formula, symmetry, theory, remark, result
LaBiO3, R3c, r2SCAN, signs depend on the cell's orientation, clamped-ion electro-optic coefficient r33 -0.87 pm/V; clamped-ion electro-optic coefficient r13 -0.74 pm/V; clamped-ion electro-optic coefficient r51 -0.78 pm/V; clamped-ion electro-optic coefficient r22 -0.39 pm/V
RhTaO₄, I4₁md, r2SCAN, signs depend on the cell's orientation, clamped-ion electro-optic coefficient r13 2.69 pm/V; clamped-ion electro-optic coefficient r51 2.54 pm/V; clamped-ion electro-optic coefficient r33 2.19 pm/V
CuAlP₂Se₆, R3, r2SCAN and r2SCAN+rVV10, signs depend on the cell's orientation, clamped-ion electro-optic coefficient r33 0.95 pm/V; clamped-ion electro-optic coefficient r22 1.58 pm/V; clamped-ion electro-optic coefficient r51 -0.30 pm/V; clamped-ion electro-optic coefficient r13 -0.16 pm/V; clamped-ion electro-optic coefficient r11 -0.05 pm/V; clamped-ion electro-optic coefficient r41 0.00 pm/V
2H-AlN, -, r2SCAN, signs depend on the cell's orientation, clamped-ion electro-optic coefficient r33 0.78 pm/V; clamped-ion electro-optic coefficient r13 0.01 pm/V; clamped-ion electro-optic coefficient r51 0.01 pm/V
BaZrGe₃O₉, P6̄c2, r2SCAN, signs depend on the cell's orientation, clamped-ion electro-optic coefficient r22 0.01 pm/V
Sr₃Ta₆Si₄O₂₆, P6̄2m, r2SCAN, signs depend on the cell's orientation, clamped-ion electro-optic coefficient r11 -0.19 pm/V
BaAg₂ZrS₄, I222, r2SCAN and r2SCAN+rVV10, signs depend on the cell's orientation, clamped-ion electro-optic coefficient r52 2.16 pm/V; clamped-ion electro-optic coefficient r63 2.07 pm/V; clamped-ion electro-optic coefficient r41 2.21 pm/V
GeO₂N, Pm, r2SCAN and r2SCAN+rVV10, signs depend on the cell's orientation, clamped-ion electro-optic coefficient r11 0.81 pm/V; clamped-ion electro-optic coefficient r31 -0.10 pm/V; clamped-ion electro-optic coefficient r33 -0.05 pm/V; clamped-ion electro-optic coefficient r62 -0.20 pm/V; clamped-ion electro-optic coefficient r13 0.03 pm/V; clamped-ion electro-optic coefficient r21 -0.19 pm/V
Zn₅Se₄S, R3m, r2SCAN, signs depend on the cell's orientation, clamped-ion electro-optic coefficient r33 2.43 pm/V; clamped-ion electro-optic coefficient r22 -1.66 pm/V; clamped-ion electro-optic coefficient r51 -1.14 pm/V; clamped-ion electro-optic coefficient r13 -1.13 pm/V
MgZnSeS, R3m, r2SCAN, signs depend on the cell's orientation, clamped-ion electro-optic coefficient r22 -1.34 pm/V; clamped-ion electro-optic coefficient r33 1.15 pm/V; clamped-ion electro-optic coefficient r13 -0.57 pm/V; clamped-ion electro-optic coefficient r51 -0.61 pm/V
Nb2Si2O8(SO4), Cc, r2SCAN, signs depend on the cell's orientation, clamped-ion electro-optic coefficient r11 -0.02 pm/V; clamped-ion electro-optic coefficient r23 0.04 pm/V; clamped-ion electro-optic coefficient r42 0.04 pm/V; clamped-ion electro-optic coefficient r33 0.09 pm/V; clamped-ion electro-optic coefficient r13 0.02 pm/V; clamped-ion electro-optic coefficient r31 -0.29 pm/V
Zn₂Sn₃O₈, P6₃mc, r2SCAN, signs depend on the cell's orientation, clamped-ion electro-optic coefficient r33 0.32 pm/V; clamped-ion electro-optic coefficient r51 -0.27 pm/V; clamped-ion electro-optic coefficient r13 -0.23 pm/V
Ga₇BN₈, Cm, r2SCAN, signs depend on the cell's orientation, clamped-ion electro-optic coefficient r11 0.33 pm/V; clamped-ion electro-optic coefficient r42 0.05 pm/V; clamped-ion electro-optic coefficient r21 -0.20 pm/V; clamped-ion electro-optic coefficient r62 -0.19 pm/V; clamped-ion electro-optic coefficient r23 0.05 pm/V; clamped-ion electro-optic coefficient r31 -0.22 pm/V
Cu3TaSe2S2, Cmm2, r2SCAN, signs depend on the cell's orientation, clamped-ion electro-optic coefficient r51 -0.95 pm/V; clamped-ion electro-optic coefficient r13 -0.93 pm/V; clamped-ion electro-optic coefficient r23 0.71 pm/V; clamped-ion electro-optic coefficient r33 0.63 pm/V; clamped-ion electro-optic coefficient r42 0.71 pm/V
BaCu₂SnSe₄, Ama2, r2SCAN and r2SCAN+rVV10, signs depend on the cell's orientation, clamped-ion electro-optic coefficient r33 -2.13 pm/V; clamped-ion electro-optic coefficient r51 1.14 pm/V; clamped-ion electro-optic coefficient r23 -2.57 pm/V; clamped-ion electro-optic coefficient r42 -2.06 pm/V; clamped-ion electro-optic coefficient r13 1.22 pm/V
Ga2AlSb3, I-4m2, r2SCAN and r2SCAN+rVV10, signs depend on the cell's orientation, clamped-ion electro-optic coefficient r13 -4.52 pm/V; clamped-ion electro-optic coefficient r51 -4.53 pm/V
Na₄MgGe₂Se₆, C2, r2SCAN, signs depend on the cell's orientation, clamped-ion electro-optic coefficient r22 -1.60 pm/V; clamped-ion electro-optic coefficient r32 0.45 pm/V; clamped-ion electro-optic coefficient r52 -0.13 pm/V; clamped-ion electro-optic coefficient r61 0.24 pm/V; clamped-ion electro-optic coefficient r41 -0.13 pm/V; clamped-ion electro-optic coefficient r43 0.40 pm/V
Zn₂Si₂SbAs₃, C2, r2SCAN, signs depend on the cell's orientation, clamped-ion electro-optic coefficient r32 2.65 pm/V; clamped-ion electro-optic coefficient r43 2.57 pm/V; clamped-ion electro-optic coefficient r41 2.18 pm/V; clamped-ion electro-optic coefficient r52 2.10 pm/V; clamped-ion electro-optic coefficient r63 2.04 pm/V; clamped-ion electro-optic coefficient r61 -2.30 pm/V
Cd₂TeSe, I4̄2d, r2SCAN and r2SCAN+rVV10, signs depend on the cell's orientation, clamped-ion electro-optic coefficient r63 4.09 pm/V; clamped-ion electro-optic coefficient r41 4.06 pm/V
GaSbO₄, I4₁md, r2SCAN, signs depend on the cell's orientation, clamped-ion electro-optic coefficient r33 0.05 pm/V; clamped-ion electro-optic coefficient r13 0.03 pm/V; clamped-ion electro-optic coefficient r51 0.02 pm/V
Be2Ge2As3P, C2, r2SCAN, signs depend on the cell's orientation, clamped-ion electro-optic coefficient r61 1.37 pm/V; clamped-ion electro-optic coefficient r12 1.34 pm/V; clamped-ion electro-optic coefficient r41 -1.05 pm/V; clamped-ion electro-optic coefficient r63 -1.06 pm/V; clamped-ion electro-optic coefficient r43 -1.00 pm/V; clamped-ion electro-optic coefficient r52 -1.05 pm/V
YSnF₇, P2₁, r2SCAN, signs depend on the cell's orientation, clamped-ion electro-optic coefficient r32 0.07 pm/V; clamped-ion electro-optic coefficient r22 -0.10 pm/V; clamped-ion electro-optic coefficient r43 0.07 pm/V; clamped-ion electro-optic coefficient r52 0.04 pm/V; clamped-ion electro-optic coefficient r12 0.02 pm/V; clamped-ion electro-optic coefficient r61 0.02 pm/V
La6MgSn2S14, P3, r2SCAN, signs depend on the cell's orientation, clamped-ion electro-optic coefficient r33 -0.47 pm/V; clamped-ion electro-optic coefficient r13 0.43 pm/V; clamped-ion electro-optic coefficient r51 0.43 pm/V; clamped-ion electro-optic coefficient r41 0.00 pm/V; clamped-ion electro-optic coefficient r22 -0.03 pm/V; clamped-ion electro-optic coefficient r11 0.02 pm/V
CaBi2Ta2O9, Cmc21, r2SCAN, signs depend on the cell's orientation, clamped-ion electro-optic coefficient r33 0.80 pm/V; clamped-ion electro-optic coefficient r23 0.30 pm/V; clamped-ion electro-optic coefficient r42 0.30 pm/V; clamped-ion electro-optic coefficient r51 0.01 pm/V; clamped-ion electro-optic coefficient r13 0.01 pm/V